barium cadmium arsenide (Ba2CdAs2) in Cmc2_1, #36
functional: r2SCAN
cell volume V: 657.6 Å³
number of formula units Z: 4
volume per atom: 32.88 Å³

S7O in Cc
functional: r2SCAN+D4
cell volume (32 atoms): 786.9 Å³